- cadmium (Fm-3m): DFT-r2SCAN cell volume V 86.85 Å³, number of atoms in the cell 4
- double perovskite strontium aluminum niobate: r2SCAN+rVV10 unit-cell volume 468.7 Å³, number of atoms in the cell 40
- TaTi3Bi2P2 (P3m1): r2SCAN+rVV10 unit cell volume (8 atoms) 150.4 Å³
- Ta6W5Ru (Immm): PET-OMat-S (machine-learned potential) cell volume V (24 atoms) 405.0 Å³, volume per atom 16.88 Å³